| Crystal | Space group | Theory | D_calc [g/cm³] | Energy relative to competing phases [meV/atom] | Cohesive energy of the solid [eV per atom] |
|---|---|---|---|---|---|
| Mg4ScO4N | I4/mmm | r2SCAN | 3.71 | 43 | 5.47 |